Na3BiCdO5 (P-1, #2) / r2SCAN / mass per unit volume 6.03 g/cm3 / decomposition energy ΔEd (compound minus competing phases) 2 meV per atom / cohesive energy per atom 3.57 eV per atom